{"compound": "Rh6In5Ga", "space_group": "Cmmm", "method": "r²SCAN", "nearest neighbours (Rh–Ga) [Å]": 2.67, "nearest neighbours (Rh–In) [Å]": 2.71}
{"compound": "Ni2Sc2O7", "space_group": "Fd-3m", "method": "r2SCAN+U", "nearest neighbours (Ni–O) [Å]": 1.85, "nearest neighbours (Sc–O) [Å]": 2.05}
{"compound": "Rb4MgF6", "space_group": "R-3c", "method": "r²SCAN", "nearest neighbours (Mg–F) [Å]": 2.03, "nearest neighbours (Rb–F) [Å]": 2.70}
{"compound": "Sc3Pt2In", "space_group": "P4/mmm", "method": "r²SCAN", "nearest neighbours (Sc–Pt) [Å]": 2.81, "nearest neighbours (Sc–In) [Å]": 3.14}
{"compound": "C18H13Cl2NO3", "space_group": "P-1", "method": "r2SCAN+rVV10", "nearest neighbours (C–H) [Å]": 1.08, "nearest neighbours (C–O) [Å]": 1.22, "nearest neighbours (C–N) [Å]": 1.30, "nearest neighbours (C–C) [Å]": 1.37, "nearest neighbours (C–Cl) [Å]": 1.73}
{"compound": "Sr2Zn3", "space_group": "Cmce", "method": "r²SCAN", "nearest neighbours (Zn–Zn) [Å]": 2.67, "nearest neighbours (Sr–Zn) [Å]": 3.28}
{"compound": "CsPuI6", "space_group": "P-1", "method": "r2SCAN+U", "nearest neighbours (Pu–I) [Å]": 2.98, "nearest neighbours (Cs–I) [Å]": 3.97}
{"compound": "KAgTeF6", "space_group": "P3", "method": "r²SCAN", "nearest neighbours (Te–F) [Å]": 1.95, "nearest neighbours (Ag–F) [Å]": 2.31, "nearest neighbours (K–F) [Å]": 2.67}
{"compound": "La2Rh2Sb", "space_group": "P4/mbm", "method": "r²SCAN", "nearest neighbours (La–Rh) [Å]": 2.87, "nearest neighbours (Rh–Sb) [Å]": 2.94}
{"compound": "HgFeO3", "space_group": "P21/m", "method": "r2SCAN+U+rVV10", "nearest neighbours (Fe–O) [Å]": 1.83, "nearest neighbours (Hg–O) [Å]": 2.20}
{"compound": "NaCu2UCl8", "space_group": "P-1", "method": "r2SCAN+U", "nearest neighbours (Cu–Cl) [Å]": 2.24, "nearest neighbours (U–Cl) [Å]": 2.58, "nearest neighbours (Na–Cl) [Å]": 2.78}
{"compound": "Tl2TeI2Br4", "space_group": "I4/m", "method": "r2SCAN+rVV10", "nearest neighbours (Te–Br) [Å]": 2.71, "nearest neighbours (Te–I) [Å]": 2.94, "nearest neighbours (Tl–Br) [Å]": 3.48}
{"compound": "KMnNpO6", "space_group": "P312", "method": "r2SCAN+U", "nearest neighbours (Mn–O) [Å]": 1.90, "nearest neighbours (Np–O) [Å]": 2.01, "nearest neighbours (K–O) [Å]": 2.74}
{"compound": "Sr2Mg2Cu", "space_group": "C2/c", "method": "r²SCAN", "nearest neighbours (Mg–Cu) [Å]": 2.71, "nearest neighbours (Sr–Cu) [Å]": 3.30}
{"compound": "Hf4CuInC2", "space_group": "P-6m2", "method": "r²SCAN", "nearest neighbours (Hf–C) [Å]": 2.25, "nearest neighbours (Hf–Cu) [Å]": 2.78, "nearest neighbours (Hf–In) [Å]": 3.13}
{"compound": "Ir3AuBi8", "space_group": "R-3", "method": "r2SCAN+rVV10", "nearest neighbours (Ir–Bi) [Å]": 2.69, "nearest neighbours (Au–Bi) [Å]": 2.92}